Q: What does PET-MAD-S 1.6 (machine-learned potential) give for tetragonal ordered Sn0.5Ge0.5Te (space group No. 123)?
A: The unit cell volume is 118.8 Å³ and the number of atoms in the cell is 4.

Task: estimate the r²SCAN result for monoclinic AlAu6Ga2 (space group No. 12).
Answer: unit cell volume 320.9 Å³, number of atoms in the cell 18 and volume per atom 17.83 Å³

Q: What does HSE give for monoclinic CoSiTl (space group No. 11)?
A: The unit cell volume is 98.14 Å³, the number of formula units Z is 2 and the volume per atom is 16.36 Å³.

Q: What does HSE give for Sr2LaTaO6 (space group R-3)?
A: The unit cell volume (hexagonal axes) is 456.1 Å³, the number of atoms in the cell is 30 and the volume per atom is 15.20 Å³.

Task: estimate the HSE result for orthorhombic CaN6 (space group No. 70).
Answer: unit cell volume (Z = 8) 752.9 Å³

Q: What does MACE-MPA-0 (machine-learned potential) give for NaCl-type SbTm?
A: The unit cell volume is 231.6 Å³, the number of formula units Z is 4 and the volume per atom is 28.94 Å³.

Task: estimate the rVV10 result for hexagonal MoSe2 (space group No. 186).
Answer: unit cell volume 126.0 Å³, number of atoms in the cell 6 and volume per atom 21.00 Å³

Q: What does r²SCAN give for tetragonal Cr4Mn5V (space group No. 123)?
A: The unit cell volume is 140.1 Å³ and the number of formula units Z is 1.

Q: What does GGA-PBE give for hexagonal CoCu (space group No. 187)?
A: The unit cell volume (2 atoms) is 23.03 Å³.

Task: estimate the MACE-MPA-0 (machine-learned potential) result for chalcopyrite BeCN2 (space group No. 122).
Answer: unit cell volume (16 atoms) 98.29 Å³

Q: What does PET-OMat-S (machine-learned potential) give for monoclinic FeMoPSb (space group No. 6)?
A: The unit cell volume is 126.1 Å³ and the number of atoms in the cell is 8.

Task: estimate the LDA result for trigonal Bi2SbSe3 (space group No. 156).
Answer: unit cell volume 331.3 Å³ and number of atoms in the cell 12

Task: estimate the HSE result for monoclinic Be2F6Mg (space group No. 5).
Answer: unit cell volume 250.9 Å³ and number of formula units Z 2

Task: estimate the PET-OMat-S (machine-learned potential) result for orthorhombic GeNbSi3Ti (space group No. 21).
Answer: unit cell volume 358.6 Å³, number of atoms in the cell 24 and volume per atom 14.94 Å³

Q: What does r²SCAN give for tetragonal AgFeMn2S4 (space group No. 121)?
A: The unit cell volume is 335.7 Å³ and the number of atoms in the cell is 16.

Q: What does r²SCAN give for Sc3Cu2Al4 (space group C2/m)?
A: The unit cell volume is 312.8 Å³ and the number of formula units Z is 2.

Q: What does r2SCAN+rVV10 give for tetragonal CaO6PbTi2 (space group No. 123)?
A: The unit cell volume is 117.2 Å³ and the number of atoms in the cell is 10.

Q: What does GGA-PBEsol give for Co2Cu (space group I4/mcm)?
A: The unit cell volume (12 atoms) is 135.8 Å³.

Task: estimate the r²SCAN result for Sn2SiGe3 (space group P3m1).
Answer: unit cell volume 157.5 Å³, number of formula units Z 1 and volume per atom 26.26 Å³

Task: estimate the CHGNet 0.3.0 (machine-learned potential) result for trigonal Mo4NiRu (space group No. 156).
Answer: unit cell volume (Z = 1) 89.47 Å³ and volume per atom 14.91 Å³

Task: estimate the HSE result for monoclinic Br2Cl4Cs2Zr (space group No. 12).
Answer: unit cell volume 631.9 Å³, number of atoms in the cell 18 and volume per atom 35.11 Å³

Task: estimate the r²SCAN result for monoclinic Li2O3Ru (space group No. 12).
Answer: unit cell volume 211.4 Å³ and number of formula units Z 4

Task: estimate the HSE result for orthorhombic FeHO3P (space group No. 62).
Answer: unit cell volume 239.5 Å³ and number of atoms in the cell 24

Q: What does CHGNet 0.3.0 (machine-learned potential) give for orthorhombic AlNbO4 (space group No. 65)?
A: The unit cell volume is 127.9 Å³, the number of atoms in the cell is 12 and the volume per atom is 10.66 Å³.